Computed values

HfRuZn11 [C2/m, #12] by DFT-r2SCAN → states at the Fermi level per eV per atom of its element (Hf 5d) 1.27, states at the Fermi level per eV per atom of its element (Ru 4d) 0.96, states at the Fermi level per eV per atom of its element (Zn 3d) 0.011
TlAsClF3 [P-1] by DFT-r2SCAN → mean electron mass 0.91 electron masses